Simulation summary

TlPbSe2 in R-3m by rev-vdW-DF2 => magnetic moment per formula unit 0.00 μB
HfZrVS6 in R3 by DFT-PBEsol (remark: another spin order may be lower) => magnetic moment per formula unit 1.00 μB
Rh5Ru2O12 in P-1 by DFT-r2SCAN => magnetic moment per formula unit 0.00 μB
CrMnP in P-62m by DFT-PBE => magnetic moment per formula unit 2.54 μB